According to derived from AMSET without the carriers' screening of phonons (r²SCAN's bands fitted to HSE06's, with spin-orbit coupling), and from the phonons' Boltzmann equation (r²SCAN), wurtzite-stannite Cu2MgSiSe4 has a maximum n-type thermoelectric figure of merit at 600 K (κL scaled from 300 K) of 0.191.